Calculated properties

When Sn2Bi2Te2S3 [Cm] is calculated with r²SCAN+SOC, the cell volume is 561.5 Å³ and the number of atoms in the cell is 18.
When TiMo3 [Cmmm] is calculated with EAM (force field), the volume of the conventional unit cell is 128.3 Å³ and the number of atoms in the cell is 8.